α-MoB2 in P6/mmm, Se substituting for B, 12.5% Se by DFT-r2SCAN => average nearest-neighbor distance at the 3-coordinate dopant site 2.691 Å, per-atom volume change ΔV/V<sub>0</sub> 47.90 %